- K1 Li1 N2 Ti1 in P-4m2, tetragonal: DFT (PBE) unit cell volume 77.44 Å³, number of formula units Z 1, volume per atom 15.49 Å³
- MnFe4PdNi2 in Pmmm: DFT (PBEsol) unit cell volume 94.42 Å³, number of formula units Z 1
- MoC2 in P6222: DFT (LDA) unit cell volume (Z = 3) 76.11 Å³
- Sn3SSe2 in Immm: LAK unit cell volume (12 atoms) 342.1 Å³
- Ac4 Ga1 Si3 in Pmm2, orthorhombic: DFT (r2SCAN) unit cell volume 234.2 Å³, number of formula units Z 1
- S7 Te1 Zr4 in R3m, rhombohedral: BLYP unit cell volume (hexagonal axes) 963.1 Å³, number of formula units Z 3, volume per atom 26.75 Å³
- HfZrO4 (HZO) in I41/a, tetragonal: DFT (r2SCAN) unit cell volume 267.0 Å³, number of atoms in the cell 24
- MgY2Te4 in C2/m: PET-OMat-S (machine-learned potential) unit cell volume (Z = 2) 458.9 Å³, volume per atom 32.78 Å³
- MnSnNP in P3m1: MACE-MPA-0 (machine-learned potential) unit cell volume (4 atoms) 67.13 Å³
- Al5 As1 N1 P3 in Imm2, orthorhombic: DFT (PBEsol) unit cell volume 366.5 Å³, number of formula units Z 2
- Al1 B1 P2 in C2/m, monoclinic: optB88-vdW unit cell volume 238.5 Å³, number of atoms in the cell 16
- O1 Pt1 S1 in R3m, rhombohedral: PET-OMat-S+D3(BJ) (machine-learned potential) unit cell volume (hexagonal axes) 149.1 Å³, number of formula units Z 3
- ZnCdTe2 in P-4m2: MACE-MPA-0 (machine-learned potential) unit cell volume (4 atoms) 132.7 Å³, volume per atom 33.17 Å³
- Cd3 Ge1 in Fm-3m, cubic: RPBE unit cell volume (16 atoms) 376.5 Å³
- NiGe (nickel germanide) in P63/mmc, hexagonal: DFT (PBE) unit cell volume 57.59 Å³, number of formula units Z 2
- Ag1 Ba1 Ge1 in Immm, orthorhombic: DFT (PBE) unit cell volume 354.5 Å³, number of formula units Z 4
- Si1 V1 in Pnma, orthorhombic: PET-OMAD-S (machine-learned potential) unit cell volume (Z = 4) 102.5 Å³
- Mg2 Ru1 Sc3 in P4/mmm, tetragonal: DFT (r2SCAN) unit cell volume 127.4 Å³, number of atoms in the cell 6
- Co6 Ge2 Si1 in P-62m, hexagonal: HSE12 (remark: doubtful) unit cell volume 116.8 Å³, number of formula units Z 1
- Co1 Fe3 Si4 in R3, rhombohedral: PET-OMat-S (machine-learned potential) unit cell volume (hexagonal axes) 263.4 Å³, number of formula units Z 3
- Ni2 O6 Ta1 V1 in R3, rhombohedral: DFT (r2SCAN) unit cell volume (hexagonal axes) 309.9 Å³, number of formula units Z 3, volume per atom 10.33 Å³
- Li1 Mo1 Ta2 in P4/mmm, tetragonal: PET-MAD-S 1.6 (machine-learned potential) unit cell volume 65.34 Å³, number of formula units Z 1
- Y2O2Se (yttrium oxyselenide) in I4/mmm, tetragonal: DFT (r2SCAN) unit cell volume 176.3 Å³, number of atoms in the cell 10
- MnO (manganese(II) oxide) in Cmc21, orthorhombic: hybrid DFT (HSE06) unit cell volume (Z = 20) 524.4 Å³
- F1 O4 Sr2 V1 in C2/c, monoclinic: DFT (r2SCAN) unit cell volume (Z = 8) 998.4 Å³
- Al2 Ni1 in I4/mcm, tetragonal: r²SCAN+rVV10 unit cell volume (Z = 4) 161.7 Å³
- Mg2 S4 Sn1 in P4122, tetragonal: r²SCAN+rVV10 unit cell volume 597.0 Å³, number of atoms in the cell 28
- orthorhombic germanium monosulfide: r²SCAN+rVV10 unit cell volume (Z = 4) 168.6 Å³, volume per atom 21.08 Å³
- C6 Hf1 Si3 Ti2 in P31m, trigonal: DFT (PBE) unit cell volume (12 atoms) 147.0 Å³
- Cd2AsCl in I-42d: r²SCAN-L unit cell volume (Z = 4) 474.6 Å³
- Ba2PbB6O12 in R-3: DFT (r2SCAN) unit cell volume (hexagonal axes, 63 atoms) 844.8 Å³, volume per atom 13.41 Å³
- Ag1 Co2 Pd1 in P21/m, monoclinic: EAM (force field) unit cell volume (8 atoms) 109.4 Å³, volume per atom 13.68 Å³